Within r2SCAN, Ba6MgGa2 (Immm) is found to have a largest spin moment within a sphere of 0.11 μB.
Within r2SCAN with HSE06 band edges, the oxygen vacancy (VO) in B-type O3Sc2 (crystallographic site 4i, (x, y, z) = (0.03, 0, 0.66)) (remark: further charges may be stable) is found to have an emission width at 300 K (hole capture at charge +1) of 0.70 eV.